{"compound": "zinc-blende cadmium telluride", "method": "Stillinger-Weber (force field)", "unit-cell volume [Å³]": 275.4, "number of formula units Z": 4}